First-principles data

Q: What does SevenNet-0 (machine-learned potential) give for MnPdTe (R3m, rhombohedral)?
A: The volume is 21 Å³ per atom.

Q: What does r²SCAN with HSE06 band edges give for Al-site Mg in La3ZnAlS7 (P63, hexagonal)?
A: The emission width at 300 K (electron capture at charge 0) is 0.41 eV.

Q: What does r²SCAN+D3(BJ) give for Cu2RhCl6 (R-3, rhombohedral)?
A: The magnetic moment is 0.1 μB per atom.

Task: estimate the Ziman's formula (on r²SCAN's electron-phonon coupling, with PBEsol's spin-orbit correction) result for Ac4Cd3In5 (P3m1, trigonal) (spin-orbit: if heavy).
Answer: rise of the phonon-limited resistivity with temperature at 300 K in r2SCAN, with any correction for spin-orbit coupling 0.339 % per K

Q: What does r²SCAN+rVV10 give for C18H18N4O8S2Zn (P-1)?
A: The quadrupole coupling size (S) is 24.3 MHz and the highest NQR line (S) is 12.3 MHz.

Task: estimate the TASK result for TiCl3 (titanous chloride) (R-3, rhombohedral) (at 3 GPa).
Answer: density of states within about 0.2 eV of the Fermi level 0.570 states/eV per atom, spin polarisation near the Fermi level 100 % and largest spin moment on one atom 0.918 μB

Task: estimate the r2SCAN result for Sc3Rh2Ge3 (Cmcm, orthorhombic).
Answer: density 6.61 g/cm³, energy above competing phases 30 meV/atom, cohesive energy 5.31 eV/atom and states at Fermi level 0.46 per eV per atom

Task: estimate the the study of a defect in HSE06 (with r²SCAN's lattice and size correction) result for Lu-site Zr in LSO (lutetium monosilicate).
Answer: defect's acceptor level by HSE06, above the valence-band top 6.18 eV, defect's deepest level by HSE06, from the nearer band edge 0.88 eV and dopant donor level below the conduction-band bottom, by HSE06 0.88 eV